First-principles data

## LuSc3N4 in P-43m
r²SCAN results
cell volume per atom: 15 Å^3/atom

## Ag5Rh2F12 in C2/m
r²SCAN results
cell volume per atom: 15 Å^3/atom

## VCr5Ir6 in Immm
r²SCAN results
cell volume per atom: 14 Å^3/atom

## CdZn4Te4S in I-4
GGA-PBEsol results
cell volume per atom: 27 Å^3/atom